Simulation summary

According to r2SCAN meta-GGA, cherepanovite (RhAs) has a λ of 0.44, a relative contribution of the three lowest phonon branches to λ of 20 %, a superconducting critical temperature Tc of 0.54 K, a Tc^aniso of 0.68 K, a Tc^McMillan of 0.61 K and an Allen-Dynes superconducting critical temperature of 0.62 K. Measurements on it find a superconducting temperature of 0.58 K (B31).